- Cu2TeBr6 (space group R-3): r²SCAN+rVV10 shifted to the HSE06 gap calculated absorption edge offset above Eg 0.16 eV, direct absorption onset at α = 10 μm⁻¹ 2.51 eV, α_dir(589 nm) 0.00 per μm, theoretical maximum power conversion efficiency of a 0.5 μm thick solar cell from direct absorption 13.3 %